Calculated properties

Within GGA-PBEsol, Al1 Ir1 Mg1 Zr1 [F4̄3m, no. 216] is found to have a lowest optical phonon at the zone centre (negative if imaginary) of 150.5 cm⁻¹, a mean electronic relative permittivity of 19.41, a mean linear thermal expansion coefficient at 300 K of 9.324 10⁻⁶/K, a mean Grüneisen parameter at 300 K of 1.827, a heat capacity at constant pressure at 300 K of 91.72 J/(mol K) and an entropy at 298.15 K of 114.40 J/(mol K).
Within PBEsol+DMFT, Se4 Sn2 Te2 Ti1 [C2/m, no. 12] (at 1.5 GPa) is found to have an electronic heat capacity coefficient γ of 7.848 mJ/(mol K²).
Within r²SCAN, Cd3 Mg1 O4 [Pmmm, no. 47] is found to have an isochoric heat capacity (50 K) of 36.8 J/(mol K), an isochoric heat capacity (100 K) of 88.8 J/(mol K), an isochoric heat capacity (200 K) of 148.8 J/(mol K), an isochoric heat capacity (298 K) of 172.8 J/(mol K), an isochoric heat capacity (600 K) of 192.0 J/(mol K) and an isochoric heat capacity (1000 K) of 196.8 J/(mol K).
Co1 Fe2 Mn3 [P2/m, no. 10] (at 8 GPa) was studied in PBEsol+DMFT, where its electronic heat capacity coefficient γ equals 35.520 mJ/(mol K²).
Within r2SCAN+rVV10, amorphous 37.8Ga₂O₃·30.3In₂O₃·18.5SnO₂·13.4ZnO (remark: a learned potential made the glass) is found to have a vibrational entropy at 300 K of 2.49 k_B per atom and a zero-point energy of 66.0 meV/atom.
I1 O6 Sc2 [P4₂/mnm, no. 136] was studied in r²SCAN, where its energy above hull equals 71 meV/atom, its cohesive energy equals 5.13 eV/atom, its states at Fermi level equals 0.33 per eV per atom, its unenhanced Sommerfeld coefficient equals 6.93 mJ/(mol K²), its density equals 4.74 g/cm³ and its formation energy with spin-orbit coupling equals -2.188 eV/atom.
Within r2SCAN, harmonic, at constant volume, PbAl2O4 [Ama2] is found to have a harmonic heat capacity at 298 K by r2SCAN of 123.2 J/(mol K).
amorphous 50.4Ta₂O₅·36.1GeO₂·13.5BaO was studied in r2SCAN+rVV10 (remark: a learned potential made the glass), where its vibrational entropy at 300 K equals 2.49 k_B per atom and its zero-point energy equals 71.8 meV/atom.
ZrRh3Si2 [C2/m] was studied in r²SCAN, where its energy above hull equals 54 meV/atom, its cohesive energy equals 6.20 eV/atom, its states at Fermi level equals 0.48 per eV per atom, its unenhanced Sommerfeld coefficient equals 6.84 mJ/(mol K²) and its density equals 8.37 g/cm³.
Within PBEsol+DMFT, Sr2Rh2Co [Immm] is found to have an electronic heat capacity coefficient γ of 103.30 mJ/(mol K²).
Hf1 Nb3 O8 [R3̄m, no. 166] was studied in PBEsol+DMFT, where its electronic heat capacity coefficient γ equals 54.16 mJ/(mol K²).
A (100) slab of Ba1 In2 Pt1 Rh1 [P4/nmm, no. 129] (4.6 Å film) was studied in PBEsol+DMFT, where its electronic heat capacity coefficient γ equals 8.055 mJ/(mol K²).